Calculated properties

formula, space group, theory, remark, result
RbNa2MnO4, I-4, PBEsol, another spin order may be lower, total magnetic moment 2.0 μB/formula unit
RuGa2, Fddd, PBE, -, magnetic moment 0.00 μB per formula unit
HfZrV2Se8, P2/m, r2SCAN+D3(BJ), "doubtful: the cells may be in different spin or electronic states, so their differences needn't come from the stated change; another spin order may be lower", magnetic moment 2.19 μB/formula unit
CaTaB4, P6/mmm, PBE, -, total magnetic moment per formula unit 0.00 μB
ZrFe4Si2, Pnnm, r2SCAN, -, net magnetic moment 9.28 μB per formula unit
K5Pd2As2, Cmcm, r2SCAN, -, magnetic moment 0.00 μB per formula unit
Sr2AuSb, Fm-3m, PBE, -, net moment per formula unit 0.00 μB
NaYMgWO6, P21, r2SCAN, -, magnetic moment per formula unit 0.00 μB
TiRuO4, Cmmm, r2SCAN, other calculations of this phase find no net moment, magnetic moment 1.98 μB/formula unit
BaIn4O7, Cmcm, HSEsol, -, total magnetic moment 0.00 μB/formula unit
CaSc2FeO6, R-3, r2SCAN, another spin order may be lower, total spin moment per formula unit 2.0 μB
Fe2VS3, C2/c, r2SCAN, -, total spin moment per formula unit 0.00 μB